| Crystal | Symmetry | Functional | Formation enthalpy [eV per atom] |
|---|---|---|---|
| ScAgTe2 | R3m, no. 160 | hybrid DFT (HSE06) | -1.0 |
| cubic boron monoarsenide | F-43m, no. 216 | HSE06+D3 | -0.1 |